Simulation summary

| crystal | symmetry | system | theory | surface ionization energy [eV] |
|---|---|---|---|---|
| CsPb$_{26}$HSe$_{26}$ | Fm$\bar{3}$m, cubic | (100) surface plane | r2SCAN | 4.75 |